| Formula | Space group | Theory | Result |
|---|---|---|---|
| RbO<sub>3</sub>F | R3m | r²SCAN | unit-cell volume (hexagonal axes, Z = 3) 283.1 Å³ |
| AgCuAl<sub>2</sub>Se<sub>4</sub> | I-42m | AM05+U | unit-cell volume 365.2 Å³; number of formula units Z 2 |
| ScIrSbTe<sub>5</sub> | P1 | r²SCAN+rVV10 | unit-cell volume 1381 Å³; number of formula units Z 6 |
| CsRb<sub>4</sub>H<sub>5</sub> | Immm | r²SCAN+rVV10 | unit-cell volume 546.0 Å³; number of formula units Z 2 |